DFT results

1. NbTe2 (niobium ditelluride) [P-6m2], isolated sheet, layer number N = 1: v2-sregTM electronic DOS in a window of about ±0.2 eV centered on the Fermi energy 1.010 states/eV per atom
2. K2CoF2Br2 [C2/m], +2% equibiaxial strain in (001), other strain components zero: optB88-vdW calculated electronic band gap 0.28 eV
3. Sr2Ga2Se5 [Ima2]: r2SCAN average volume per atom 27.4 Å^3/atom
4. CoAl3 [P4/mmm]: HISS average volume per atom 13.8 Å^3/atom
5. C9H10N4O2 [P-1]: HSE06 calculated minimum direct band gap 3.05 eV, calculated band gap including spin-orbit coupling 3.05 eV
6. KBeInF6 [P21/m]: r2SCAN with spin–orbit coupling spin splitting ΔEVB 0.00 meV, VB spin-splitting coefficient α 0.00 eV Å, conduction-electron spin splitting 0.00 meV, SOC-induced spin-splitting parameter α (conduction band) 0.00 eV Å
7. LuGa2Al4P7 [Imm2], at p = 1 GPa: r2SCAN average volume per atom 21.3 Å^3/atom
8. Y4GeN3 [P63/mmc]: r2SCAN N(EF) 0.14 per eV per atom
9. CrSnF4 [C2/c]: r2SCAN+U magnetic moment per atom 0.00 μB per atom
10. Pb4SnSe5 [R-3m], at p = 1.5 GPa: HSE06 a 4.297 angstrom, c 52.71 angstrom, density 7.935 g/cm³, mean nearest-neighbour (NN) spacing 3.033 angstrom, shortest Sn nearest-neighbour distance 2.993 angstrom, largest Sn–ligand distance in the first coordination shell 2.993 angstrom
11. KLiSi2O5 [P21]: r2SCAN K-projected ⟨ωph⟩ 106 1/cm, Li-projected ⟨ωph⟩ 447 1/cm, Si-projected ⟨ωph⟩ 594 1/cm, O-projected ⟨ωph⟩ 509 1/cm
12. CsLiNpBr5 [C2/c]: r2SCAN+U magnetic moment per atom 0.00 μB per atom
13. SrRuFeO6 [P-31c], -1.5% equibiaxial strain in (0001): r2SCAN magnetic moment per atom 0.67 μB per atom
14. K2[B(OH)3](C4H2O4) [P212121]: r2SCAN incompressibility 20 GPa
15. Ba2NiPt4Sn3 [P-4m2]: r2SCAN number of electrons in occupied 5p states per Ba atom 6.0, occupied Ba 5p band center relative to the Fermi level -13.33 eV, number of electrons in occupied 3d states per Ni atom 8.8, occupied Ni 3d band center relative to the Fermi level -1.81 eV, number of electrons in occupied 5d states per Pt atom 9.2, occupied Pt 5d band center relative to the Fermi level -3.20 eV
16. CuRhO3 [Cmmm]: r2SCAN+U real permittivity ε′ at 633 nm 4.3, optical dielectric constant (imaginary part, 633 nm) 6.6
17. ZrAuZn [Immm]: r2SCAN ħω_p (intraband, unscreened) 5.11 eV, smallest eigenvalue of the unscreened plasma frequency tensor 3.30 eV, lowest-energy plasmon 13.92 eV, negative of the ratio of the real to the imaginary part of the permittivity at 633 nm 0.26, fraction of incident sunlight absorbed by an opaque specimen 38 %, T_vis of a 10 nm film 22 %
18. Ca4RuO6 [R-3c], -2.4% [0001] uniaxial strain, lateral dimensions fixed: r2SCAN mean nearest-neighbour (NN) spacing 2.131 angstrom, shortest O nearest-neighbour distance 2.008 angstrom, largest O–ligand distance in the first coordination shell 2.008 angstrom
19. K3Nb2AsSe11 [Cc]: r2SCAN+rVV10 average volume of potassium atoms by Bader partitioning 21.9 Å3, average volume of niobium atoms by Bader partitioning 13.2 Å3, average volume of arsenic atoms by Bader partitioning 24.0 Å3, average volume of selenium atoms by Bader partitioning 32.1 Å3
20. Y3Rh2AuIn3 [P-62m]: PET-MAD-S 1.6 (machine-learned potential) incompressibility 93 GPa
21. Ho2CdGe2 [P4/mbm]: r2SCAN ħω_p (intraband, unscreened) 3.04 eV, smallest eigenvalue of the unscreened plasma frequency tensor 2.80 eV, lowest-energy plasmon 14.92 eV, fraction of incident sunlight absorbed by an opaque specimen 51 %, T_vis of a 10 nm film 22 %, hyperbolic bandwidth 0.00 eV
22. RbBF4 (rubidium tetrafluoroborate) [Pnma]: r2SCAN incompressibility 20 GPa
23. cubic gallium nitride (110) with a praseodymium aluminate (10-14) overlayer: r2SCAN+rVV10 interface separation energy 2.38 J/m2, closest atomic contact across the interface 1.86 angstrom, interfacial dipole energy -0.84 eV
24. DyCuPb [P63mc]: r2SCAN with spin–orbit coupling (remark: The undoped crystal's own electrons and holes change the coefficient by 10 μV/K or more up to 10²⁰ per cm³ at 300 K, up to 10²⁰ at 600 K and up to 10²¹ at 900 K, and the second set's often at heavier doping and lower temperature too. Those values, of which some even have their sign reversed, hang on the overlap, and on giving electrons and holes the same relaxation time. r2SCAN can close a real gap. In the DFT code and without spin-orbit coupling, HSE06 gives these bands no gap) Seebeck coefficient at zero doping and 300 K with 1/τ(E) ∝ DOS(E) 6 μV K⁻¹, Seebeck coefficient at zero doping and 600 K with 1/τ(E) ∝ DOS(E) 19 μV K⁻¹, Seebeck coefficient at zero doping and 900 K with 1/τ(E) ∝ DOS(E) 23 μV K⁻¹
25. KHg2PSe4 [I222]: SevenNet-l3i5 (machine-learned potential) (remark: doubtful: it relaxed to a cell whose proportions differ from the given one's by over 8%) average volume per atom 30.4 Å^3/atom
26. NbGaSi(151) surface [Cmcm]: r2SCAN surface energy γ 1.76 J/m2
27. C6H6F4N4O8 [P21/c]: r2SCAN+rVV10 number of electrons in occupied 2p states per C atom 2.0, centroid of the occupied C 2p PDOS (E_VBM = 0) -5.67 eV, number of electrons in occupied 1s states per H atom 0.6, centroid of the occupied H 1s PDOS (E_VBM = 0) -5.82 eV, number of electrons in occupied 2p states per O atom 4.4, centroid of the occupied O 2p PDOS (E_VBM = 0) -2.78 eV
28. Fe3Co4Ge(001) surface [P4/mmm], FeGe-terminated, with 2 Co beneath: r2SCAN workfunction 4.12 eV
29. Pt2CuAu [R-3m]: r2SCAN elastic tensor component C11 344 GPa, elastic tensor component C12 164 GPa, elastic tensor component C13 153 GPa, elastic tensor component C33 281 GPa, elastic tensor component C44 32.9 GPa, elastic tensor component C14 11.2 GPa
30. boron arsenide (111)B grown on beryllium sulfide (111)A, fit 4: r2SCAN+rVV10 with HSE06 band edges (remark: not checked against measurements) valence-band offset (BAs minus BeS) 2.02 eV
31. La3ZnGe [P-1]: r2SCAN product of resistivity and electron mean free path along the least favourable axis 64.4 ×10⁻¹⁶ Ω m², spin polarization of the current 28 %
32. La6InSn2 [P-62m]: r2SCAN enthalpy of formation -0.67 eV atom⁻¹